Calculations on hexagonal Mg3Y3RhAgCu [P-6] with PBEsol+DMFT yield a Sommerfeld parameter γ of 18.279 mJ/(mol K²). Calculations on rhombohedral Hf2Mo3 [R-3m] with PBEsol+DMFT yield a Sommerfeld parameter γ of 11.810 mJ/(mol K²). Calculations on tetragonal CoNi5 [P4/mmm] (uniaxial strain ∥ [110]: -1.6%) with PBEsol+DMFT yield a Sommerfeld parameter γ of 131.76 mJ/(mol K²). With PBEsol+DMFT, we obtain for orthorhombic In4Co [Ibam] a Sommerfeld parameter γ of 6.015 mJ/(mol K²). With PBEsol+DMFT, we obtain for A15 Nb3Au a Sommerfeld parameter γ of 21.100 mJ/(mol K²). Experimentally, it has a Sommerfeld coefficient of 22.84 mJ/(mol K²) (A15). Calculations on the (001) surface of FeSi2 [P4/mmm] (5.1 Å film) with PBEsol+DMFT yield a Sommerfeld parameter γ of 3.705 mJ/(mol K²). Calculations on trigonal TiV2CN2 [P3m1] with PBEsol+DMFT yield a Sommerfeld parameter γ of 17.058 mJ/(mol K²). With PBEsol+DMFT, we obtain for trigonal Ti6CO2 [P-31m] a Sommerfeld parameter γ of 23.229 mJ/(mol K²).